Calculated properties

Task: estimate the GGA-PBE result for trigonal InCuAu (P3m1, trigonal).
Answer: unit-cell volume (3 atoms) 54.16 Å³

Q: What does GGA-PBEsol give for orthorhombic palladium monosilicide (Pmmn, orthorhombic)?
A: The unit cell volume is 55.86 Å³ and the number of formula units Z is 2.